DFT results

formula, space group, functional, remark, result
trigonal In3Pt2, P-3m1, PW91, -, unit cell volume 104.3 Å³; number of atoms in the cell 5; volume per atom 20.87 Å³
monoclinic AsN, C2/m, PET-OMat-S+D3(BJ) (machine-learned potential), -, unit cell volume 191.8 Å³; number of atoms in the cell 8
rutile-type ZrO2, -, rigid-ion Morse (force field), -, volume of the unit cell 76.77 Å³; number of atoms in the cell 6; volume per atom 12.79 Å³
tetragonal Al2Ni3Mg3, P4/mmm, r2SCAN meta-GGA, -, unit-cell volume (Z = 1) 117.8 Å³
orthorhombic SnVNbTi, Pmmm, r2SCAN meta-GGA, -, unit-cell volume 140.6 Å³; number of formula units Z 2; volume per atom 17.58 Å³
zinc-blende CdS, F-43m, MACE-MPA-0+D3(BJ) (machine-learned potential), -, unit cell volume (Z = 4) 202.5 Å³
tetragonal CuRu2, P4/mmm, PET-OMat-S (machine-learned potential), -, volume of the conventional unit cell (3 atoms) 46.49 Å³
trigonal Zn3Cd2MgS6, P3m1, HSE06 hybrid DFT, -, cell volume (Z = 1) 266.2 Å³
orthorhombic Bi2Zn2Ba, Fmmm, HSEsol, -, cell volume (Z = 4) 549.1 Å³
Ag2WS4, I-42m, HSE06 hybrid DFT, -, unit cell volume 401.2 Å³; number of atoms in the cell 14
monoclinic Cd6Mg2S3Se5, Cm, r2SCAN meta-GGA, -, conventional cell volume (32 atoms) 860.3 Å³; volume per atom 26.88 Å³
trigonal ZrSc4N2, P3m1, r2SCAN meta-GGA, -, unit cell volume 1292 Å³; number of formula units Z 11
orthorhombic AlCo3Mn2, Cmmm, r²SCAN+rVV10, -, unit cell volume 135.5 Å³; number of atoms in the cell 12
tetragonal RhMnZr2, P4/mmm, DFT (PBEsol), -, volume of the unit cell (4 atoms) 65.18 Å³
rhombohedral Hg4SeTe3, R3m, PET-OMAD-S (machine-learned potential), -, unit-cell volume (hexagonal axes) 796.1 Å³; number of formula units Z 3
hexagonal AlCoPa, P-62m, r2SCAN meta-GGA, -, volume of the conventional unit cell 154.0 Å³; number of atoms in the cell 9
monoclinic V2Nb4Rb2O13, C2/m, PBE+U, -, conventional cell volume 625.0 Å³; number of formula units Z 2; volume per atom 14.88 Å³
tetragonal BiPd4BaAs2, P4/mmm, r2SCAN meta-GGA, -, conventional cell volume 178.6 Å³; number of atoms in the cell 8; volume per atom 22.33 Å³
orthorhombic InNi2Sr2, Immm, r2SCAN meta-GGA, -, cell volume V 237.2 Å³; number of atoms in the cell 10; volume per atom 23.72 Å³
orthorhombic Mg2OS, Pmmn, HSE06 hybrid DFT, -, cell volume 110.5 Å³; number of formula units Z 2
AlB2-type HfB2, -, r2SCAN meta-GGA, -, unit cell volume (3 atoms) 29.64 Å³; volume per atom 9.881 Å³
HfSi2CGe2, Imm2, PET-OMat-S (machine-learned potential), -, volume of the conventional unit cell 224.4 Å³; number of formula units Z 2
NaLuTe2, R-3m, DFT (PBEsol), -, "unit cell volume (hexagonal axes, 12 atoms) 356.2 Å³; volume per atom 29.68 Å³"
trigonal In2CoAu6Pd, P3m1, DFT (PBE), not the ground state, volume of the conventional unit cell 200.3 Å³; number of atoms in the cell 10
Fr2LaInBr6, Fm-3m, r²SCAN+rVV10, -, volume of the conventional unit cell (40 atoms) 1729 Å³
rhombohedral InLuC3N6, R3, DFT (PBEsol), -, volume of the conventional unit cell (hexagonal axes) 482.5 Å³; number of atoms in the cell 33
trigonal ZrH2P2O6, P-3m1, r²SCAN+D4, -, unit cell volume 138.1 Å³; number of formula units Z 1
Cu2In2Se3S, C2, r2SCAN meta-GGA, -, unit cell volume 378.4 Å³; number of atoms in the cell 16; volume per atom 23.65 Å³
rhombohedral ScRbTe2, R-3m, r2SCAN meta-GGA, -, "conventional cell volume (hexagonal axes, 12 atoms) 411.8 Å³"
CeCl2F2, Cmmm, r²SCAN+rVV10, -, unit cell volume 198.9 Å³; number of formula units Z 2; volume per atom 19.89 Å³
B2PN, I-42d, Hartree-Fock, -, unit cell volume (Z = 4) 138.6 Å³
Rh2Ga2Sn, P-3m1, r2SCAN meta-GGA, -, unit-cell volume (Z = 1) 84.55 Å³